Calculated properties

Sc₈P₃Te₄S [R3̄m] was studied in r²SCAN, where its absorption cross section per particle volume (C_abs/V) for a small sphere immersed in water, 400 to 700 nm equals 14 μm²/μm³ and its absorption cross section per particle volume (C_abs/V) for a small sphere immersed in water, 700 to 1350 nm equals 10 μm²/μm³.

Within RPA+ on r²SCAN's orbitals, a Schottky defect in rock-salt barium monoxide (remark: not checked against measurements) is found to have an unbound formation energy (fully charged constituents) of 3.44 eV.